Computed values

PET-MAD-S 1.6 (machine-learned potential) run on intermetallic Ta₅Al₆ [Cmmm, No. 65] finished: unit cell volume (22 atoms) = 358.3 Å³